Simulation summary

A sheet of HfSeTe (P3m1) (2 layers) was studied in rev-vdW-DF2, where its energy of cleavage equals 0.35 J/m2.